Calculated properties

Compound; Symmetry; Case; Theory; Remark; Result
NbCo₂B(011) surface; P2₁/c, no. 14; Co-terminated, with B beneath; r²SCAN; -; work function 4.59 eV
La₃Pd₄(101̄1) surface; R3̄, no. 148; Pd-terminated, with Pd and La beneath; r²SCAN; -; work function 3.06 eV
Mg₈IrSn₂; Immm, no. 71; -; r²SCAN; -; "reflectance (450 nm) 64 %; reflectance (550 nm) 64 %; reflectance (633 nm) 61 %; reflectance (650 nm) 61 %"
Ni₂CuZn; I4/mmm, no. 139; -; r²SCAN; -; "field gradient Vzz (Ni) 0.78 ×10²¹ V/m²; field gradient's asymmetry (Ni) 0.00; quadrupole coupling size (Ni) 3.05 MHz; highest NQR line (Ni) 1.52 MHz; field gradient Vzz (Cu) -1.34 ×10²¹ V/m²; field gradient's asymmetry (Cu) 0.00"
delafossite AgScO₂; -; Sc self-interstitial (Scᵢ); HSE; further charges may be stable; "transition level above valence band (0/-1) 2.91 eV; transition level below conduction band (0/-1) 0.60 eV; transition level above valence band (-1/-3) 3.39 eV; transition level below conduction band (-1/-3) 0.13 eV"
InBPSb; R3m, no. 160; -1.5% uniaxial strain along [0001], other dimensions held; r²SCAN; -; calculated band gap 0.74 eV
Y2S2Se; R-3m; -; rMS-RPBEl; -; mean electron mass 0.79 m_e
In₂GaAlAs₃P; Cm, no. 8; +1% biaxial strain in the (001) plane; MACE-MPA-0+D3(BJ) (machine-learned potential); -; volume 25.1 Å³/atom
Sc₃MgCu₂; P4/mmm, no. 123; -; r²SCAN; -; "permittivity at 633 nm (ε1) -5.5; permittivity at 633 nm (ε2) 12"
Sc₃Hf₂Si₄; P4₁2₁2, no. 92; -; r²SCAN; -; "electrons per atom (filled shells, Sc 3d) 1.9; band centre from the Fermi level (filled shells, Sc 3d) -1.73 eV; electrons per atom (filled shells, Hf 5d) 3.3; band centre from the Fermi level (filled shells, Hf 5d) -2.32 eV; electrons per atom (filled shells, Si 3p) 3.1; band centre from the Fermi level (filled shells, Si 3p) -2.91 eV"
smirnite (Bi₂O₂(TeO₃)); -; Pm atom occupying a Bi lattice site (PmBi), site 8d at 0.11 0.09 0.47, in the growth that favours it most; r²SCAN+rVV10 with HSE06 band edges; -; "formation energy with Fermi level at valence band top (charge +3) -1.34 eV; formation energy with Fermi level at valence band top (charge 0) -0.04 eV"
Ca₂Au₄ZnAl₃; P4̄m2, no. 115; -; r²SCAN; -; "colour CIELAB (L*) 87; colour CIELAB (a*) 2; colour CIELAB (b*) 2; colour CIELAB (C*) 3"
Ba₆Au₅Ge; Cmmm, no. 65; -; r²SCAN; -; calculated band gap 0.00 eV
K₅AgCl₆; C2/m, no. 12; -; r²SCAN+rVV10; -; "hole mass (along [10−1]) 7.6 m_e; hole mass (along [101]) 28 m_e"
ScMg₃Zn₈; R3m, no. 160; -; r²SCAN; -; "nearest neighbours (Zn–Zn) 2.57 Å; nearest neighbours (Mg–Zn) 3.01 Å; nearest neighbours (Sc–Zn) 3.02 Å"
La₂Pt₅Zn₃; Ibam, no. 72; -; r²SCAN; -; "electrons per atom (filled shells, La 5d) 2.1; band centre from the Fermi level (filled shells, La 5d) -3.16 eV; electrons per atom (filled shells, La 4f) 0.2; band centre from the Fermi level (filled shells, La 4f) -2.21 eV; electrons per atom (filled shells, Pt 5d) 9.2; band centre from the Fermi level (filled shells, Pt 5d) -3.21 eV"